[r²SCAN+rVV10] orthorhombic Ru₄Si₃(001)/cubic CaS(100): shortest distance across = 2.31 Å, interface dipole = 1.47 eV
[r²SCAN+rVV10] hexagonal MoN(101̄0)/cubic SiGe(110): shortest distance across = 1.77 Å, interface dipole = -0.19 eV